- Ru4GeSi (P-6m2, #187): GGA-PBEsol (remark: another spin order may be lower) total moment μ_tot 1.13 μB per formula unit
- FeRhGe (P-62m, #189): WC net moment 2.92 μB/formula unit
- perovskite lanthanum indate: r²SCAN total spin moment 0.00 μB/formula unit
- WTe3O12 (P-1, #2): r²SCAN net moment per formula unit 0.00 μB